Calculated properties

Calculations on Al₂GaScN₄ in Cmmm, orthorhombic (P = 16 GPa) with r²SCAN yield a lattice constant a of 5.841 Å, a lattice constant b of 8.272 Å, a lattice constant c of 2.945 Å, a density of 5.244 g/cm³, a mean distance to the nearest neighbour of 2.050 Å and a shortest distance from Ga to its first shell of neighbours of 2.024 Å.
With r²SCAN, we obtain for CoMoGe in Pnma, orthorhombic (P = 6 GPa) a lattice constant a of 6.053 Å, a lattice constant b of 3.679 Å, a lattice constant c of 6.942 Å, a density of 9.775 g/cm³, a mean distance to the nearest neighbour of 2.375 Å and a shortest distance from Mo to its first shell of neighbours of 2.548 Å.
With r²SCAN, we obtain for InYBi₂O₆ in Pc, monoclinic a lattice constant a of 5.702 Å, a lattice constant b of 6.088 Å, a lattice constant c of 10.17 Å, a density of 8.062 g/cm³, a mean distance to the nearest neighbour of 2.190 Å and a β of the conventional cell of 123.1 °.
Calculations on PdNiCo₃Fe₅ in Cm, monoclinic (-0.75% strain applied along the [010] axis) with GGA-PBEsol yield a lattice constant a of 11.88 Å, a lattice constant b of 4.010 Å, a lattice constant c of 4.971 Å, a density of 9.010 g/cm³, a mean distance to the nearest neighbour of 2.391 Å and a shortest distance from Pd to its first shell of neighbours of 2.477 Å.
Calculations on PbSnSTe in P21/m with HSE yield a lattice constant a of 7.559 Å, a lattice constant b of 4.360 Å, a lattice constant c of 7.670 Å, a density of 6.788 g/cm³, a mean distance to the nearest neighbour of 2.899 Å and a β of the conventional cell of 110.0 °.
Calculations on antimony at the platinum position (Sb_Pt) in L12 InPt₃ (1 out of 24) with r²SCAN yield a lattice constant a of 4.032 Å, a mean distance from the doped site to its 12 nearest neighbours of 2.873 Å and a change in volume per atom of 1.310 %.
Calculations on SnGa₂Sr₃Si in Imm2, orthorhombic with r²SCAN yield a lattice constant a of 4.315 Å, a lattice constant b of 4.860 Å, a lattice constant c of 19.33 Å, a density of 4.499 g/cm³, a mean distance to the nearest neighbour of 2.880 Å and a shortest distance from Sn to its first shell of neighbours of 2.665 Å.
Calculations on Mg5Zn in P-6m2 with r²SCAN yield a lattice constant a of 3.151 Å, a lattice constant c of 14.71 Å, a density of 2.453 g/cm³ and a mean distance to the nearest neighbour of 2.993 Å.